Calculated properties

orthorhombic La3Ti2O4N3 [Immm] by r2SCAN -> ΔE_hull 33 meV/atom, crystal binding energy relative to isolated atoms 6.68 eV/atom, density 6.43 g cm⁻³
Mg2GaPN4 [Pmn21] by r2SCAN -> theoretical energy band gap 3.13 eV
tetragonal Ti2Ni2AlBi [I-42d], N on the Bi site (NBi) by r²SCAN with HSE06 band edges -> charge-state transition level (0/1−) referenced to the VBM 0.41 eV, charge-state transition level (0/1−) under the CBM 0.25 eV
monoclinic TlTaOBr2Cl2 [C2], neutral Br monovacancy (VBr), Br-rich by r²SCAN+rVV10 -> E_form 2.61 eV
tetragonal ScPdAgAu [I-4m2] by r2SCAN -> abs(CQ) for Pd 23.6 MHz, maximum palladium nuclear quadrupole resonance (NQR) frequency 7.08 MHz, electric field gradient (EFG) Vzz at silver nuclei -9.60 ×10²¹ V/m², electric field gradient asymmetry η at the silver nucleus 0.00
monoclinic Ca2HfTaN4 [P2/m] by r2SCAN -> position of the reflectivity dip 700 nm, dip reflectance 4 %
tetragonal Sc4MgIn5 [P4/mmm] by r2SCAN -> NN Sc–In separation 3.14 Å, NN Mg–In separation 3.15 Å
tetragonal HfZrTi2P2 [I4mm] by r2SCAN -> total DOS at the Fermi energy calculated with SOC 0.42 per eV per atom, binding energy per atom relative to free atoms (SOC included) 5.85 eV/atom
rhombohedral Na8GeSi6O18 [R-3m] by r²SCAN shifted to the HSE06 gap -> direct absorption edge (α = 1 μm⁻¹) 6.57 eV, theoretical absorption onset relative to the band gap 0.39 eV, direct absorption edge (α = 10 μm⁻¹) 7.62 eV, absorption coefficient at 589 nm from direct transitions 0.00 per μm, theoretical maximum power conversion efficiency of a 0.5 μm thick solar cell from direct absorption 0.0 %
cubic Co10SnB3 [Fm-3m] by r2SCAN -> G-modulus 82 GPa
orthorhombic Cd4Te3Se [Pmm2], antisite Se on the Cd sublattice (SeCd), site 1a at 0 0 0 by DD-RSH-CAM (remark: further charges may be stable) -> charge-state transition level (2+/1+) referenced to the VBM 0.19 eV, charge-state transition level (2+/1+) under the CBM 1.60 eV, charge-state transition level (1+/0) referenced to the VBM 0.48 eV, charge-state transition level (1+/0) under the CBM 1.30 eV, charge-state transition level (0/2−) referenced to the VBM 1.54 eV, charge-state transition level (0/2−) under the CBM 0.24 eV
Au8Zn2Sn [C2/m] by r2SCAN -> real permittivity ε′ at 633 nm -18, imaginary dielectric function ε2(633 nm) 17
calcium titanate-type MgAl2O4, Li on the Mg site (LiMg), in the growth that favours it most by r²SCAN with HSE06 band edges (remark: further charges may be stable) -> midgap formation energy -0.40 eV
tetragonal SrNi4Au8 [I4/mmm] by r2SCAN -> enthalpy of formation -0.15 eV/atom
C11H11N3O2 [Cc] by r²SCAN+rVV10 -> effective mass of electrons 6.70 m_0
triclinic C9H15N3O [P-1] by r²SCAN + spin-orbit coupling -> SOC-induced valence-band spin splitting 0.00 meV, valence-band linear Rashba/Dresselhaus spin-splitting coefficient 0.00 eV Å, conduction-electron spin splitting 0.00 meV, CB spin-splitting coefficient α 0.00 eV Å